Formula & Space group & Functional & Result \\
\hline
MgNi4Ti3 & R-3m & r2SCAN & unit-cell volume (hexagonal axes, 24 atoms) 323.5 Å³; volume per atom 13.48 Å³ \\
GaO12Pu3Rb2 & C2/m & r²SCAN+U & unit-cell volume 609.8 Å³; number of atoms in the cell 36 \\
AlAu4Ca4Cd & Pmmm & PBEsol & unit-cell volume (10 atoms) 233.4 Å³; volume per atom 23.34 Å³ \\
Lu2SnSe & R-3m & r²SCAN-L & unit-cell volume (hexagonal axes) 309.6 Å³; number of formula units Z 3; volume per atom 25.80 Å³ \\
Pd3NiCu2 & P4/mmm & r2SCAN & unit-cell volume 79.09 Å³; number of formula units Z 1 \\
CaGaO5Ta & C2/c & r2SCAN & unit-cell volume (32 atoms) 414.7 Å³; volume per atom 12.96 Å³ \\
NiPZr2 & Amm2 & GAM & unit-cell volume 130.6 Å³; number of atoms in the cell 8 \\
siderite (iron carbonate) & R-3c & r²SCAN+U & unit-cell volume (hexagonal axes) 293.7 Å³; number of formula units Z 6; volume per atom 9.790 Å³ \\
Si3Ta4 & I4/mmm & PBEsol & unit-cell volume (Z = 2) 219.7 Å³ \\
ordered Mg0.25Zn0.75Te & Amm2 & PET-OMat-S (machine-learned potential) & unit-cell volume 493.0 Å³; number of atoms in the cell 16 \\
La2W4Pb3SiC2 & I4mm & PBEsol & unit-cell volume (Z = 2) 460.9 Å³ \\
Al2FeMn5 & Amm2 & r²SCAN+rVV10 & unit-cell volume (Z = 2) 213.6 Å³ \\
ordered Ge2.5Si0.5N4 & Pm & PBEsol & unit-cell volume (14 atoms) 168.7 Å³ \\
Al6AsSbTe4 & C2/m & HSE06 & unit-cell volume (Z = 2) 555.0 Å³ \\
Ba2GaTaO6 & Fm-3m & PBEsol & unit-cell volume 518.5 Å³; number of atoms in the cell 40; volume per atom 12.96 Å³ \\
Tm3Re & Pnma & r2SCAN & unit-cell volume (16 atoms) 403.2 Å³ \\
BCHfZr2 & C2/c & HSE12s & unit-cell volume 321.6 Å³; number of atoms in the cell 20; volume per atom 16.08 Å³ \\
AlLa3O9Sc2 & C2/c & r2SCAN & unit-cell volume (Z = 4) 748.2 Å³ \\
bismuth monotelluride & Fm-3m & AM05 & unit-cell volume (Z = 4) 266.4 Å³ \\
As4GaIn3 & Amm2 & vdW-DF3-opt1 & unit-cell volume 457.8 Å³; number of formula units Z 2 \\
Ni2NpSi2 & I4/mmm & r2SCAN & unit-cell volume 150.6 Å³; number of formula units Z 2; volume per atom 15.06 Å³ \\
low-pressure magnesium boron nitride & - & PBEsol & unit-cell volume (Z = 2) 173.4 Å³ \\
AgBeCuGeTe4 & I-4 & HSE06 & unit-cell volume (Z = 2) 436.3 Å³ \\
ordered Sn0.25Si0.25Ge0.5 & P3m1 & PET-OMat-S (machine-learned potential) & unit-cell volume 103.2 Å³; number of atoms in the cell 4; volume per atom 25.79 Å³ \\